DFT results

| compound | symmetry | theory | ε_1 at 633 nm | imaginary part of the dielectric function at 633 nm |
|---|---|---|---|---|
| Ni₂SmGe₂ | I4/mmm | r2SCAN meta-GGA | 0.73 | 9.1 |
| AlV₄C₂ | Cmcm | r2SCAN meta-GGA | 6.2 | 22 |